Computed values

Q: What does r2SCAN give for the Sc2Ta2C3(31-1) surface (C2/m, #12) (remark: on (31−1), N next to Ta, H to Sc and Ta)?
A: The activation barrier Ea for NH3(ads) dissociation calculated with the r2SCAN functional is 0.61 eV and the NH3 dissociation TS energy (r2SCAN) is -0.259 eV.

Task: estimate the r2SCAN result for the (100) facet of dititanium carbide (Ti2C) (Fd-3m, #227) (remark: on (100), next to Ti).
Answer: activation barrier Ea for NH3(ads) dissociation calculated with the r2SCAN functional 0.65 eV, DFT-r2SCAN energy of side-by-side NH3 dissociation products -2.67 eV and NH3 dissociation TS energy (r2SCAN) -0.24 eV

Task: estimate the r2SCAN result for the (100) surface of Ti8CN7 (Fm-3m) (remark: on the Ti4CN3 side of (100), N next to Ti, H to C and Ti).
Answer: activation barrier Ea for NH3(ads) dissociation calculated with the r2SCAN functional 0.97 eV, DFT-r2SCAN reaction barrier for NH3 dissociation starting from the free molecule and clean surface 0.27 eV and NH3 dissociation TS energy (r2SCAN) 0.272 eV